DFT results

Q: What does r²SCAN+SOC give for mobile holes (h⁺) in BaMg2O3 (Immm)?
A: The highest power factor over relaxation time (300 K) is 14 ×10¹⁰ W/(m K² s), the highest power factor over relaxation time (600 K) is 43 ×10¹⁰ W/(m K² s) and the highest power factor over relaxation time (900 K) is 70 ×10¹⁰ W/(m K² s).

Task: estimate the r²SCAN+U result for BaVOF4 (Pca21).
Answer: shear modulus 26.0 GPa, Young's modulus 67.9 GPa, Poisson ratio 0.31, density 4.81 g/cm³, hydrostatic bulk modulus 55.0 GPa and universal anisotropy index 1.0

Q: What does LDA give for the (101) surface of Y2Ir3Si5 (Ibam)?
A: The work function is 4.54 eV.

Task: estimate the r²SCAN with HSE06 band edges result for aluminum on the gallium site in Rh2O3(II)-type gallium oxide.
Answer: zero phonon line (electron capture at charge +1) 3.29 eV, relaxation energy (electron capture at charge +1) 1.44 eV, mean phonon energy (electron capture at charge +1) 61 meV, lower bound on the Huang Rhys factor (electron capture at charge +1) 23.8, classical barrier to nonradiative capture (electron capture at charge +1) 0.59 eV and emission peak if radiative (electron capture at charge +1) 1.84 eV

Q: What does r²SCAN+SOC give for holes in LuIr3B2 (P6/mmm) (remark: The undoped crystal's own electrons and holes change the coefficient by 10 μV/K or more up to 10²¹ per cm³ at 300 K, up to 10²¹ at 600 K and up to 10²¹ at 900 K, and the second set's often at heavier doping and lower temperature too. Those values, of which some even have their sign reversed, hang on the overlap, and on giving electrons and holes the same relaxation time. r2SCAN can close a real gap)?
A: The Seebeck coefficient at 600 K (doping 1e+18 per cm³) is -21 μV/K, the Seebeck coefficient at 600 K (doping 1e+19 per cm³) is -21 μV/K, the Seebeck coefficient at 600 K (doping 1e+20 per cm³) is -21 μV/K and the Seebeck coefficient at 600 K (doping 1e+21 per cm³) is -20 μV/K.

Q: What does r2SCAN give for K6Hg3F14 (P3)?
A: The mean Bader basin volume (K) is 19.7 Å³, the mean Bader basin volume (Hg) is 20.9 Å³ and the mean Bader basin volume (F) is 17.6 Å³.

Q: What does evGW0@r²SCAN give for a 2D slab of SbSeCl (P3m1) (1 ML)?
A: The calculated smallest direct gap is 3.251 eV.

Q: What does r2SCAN give for LaCoN3 (P-1)?
A: The bulk modulus is 74 GPa.

Q: What does WC give for ordered Ga0.25Al0.75As0.5P0.25Sb0.25 (Pm)?
A: The volume is 23.8 Å³ per atom.

Task: estimate the r2SCAN result for TaRh9Sn2 (P4/mmm).
Answer: interband ε2 (3 eV) 21 and interband ε2 (5 eV) 8.0

Q: What does Stillinger-Weber (force field) give for ordered Cd0.6Hg0.4Te (Imm2)?
A: The bulk modulus is 42 GPa.

Q: What does r2SCAN give for YCo2Ga5 (Immm)?
A: The resistivity times mean free path along worst axis is 19.2 ×10⁻¹⁶ Ω m².